DFT results

Cl10Cu3Mn2 in C2/m, No. 12 | r2SCAN meta-GGA | ΔHf -1.07 eV atom⁻¹
GeH3Rb in R3m, No. 160 | r2SCAN meta-GGA | ΔHf -0.17 eV atom⁻¹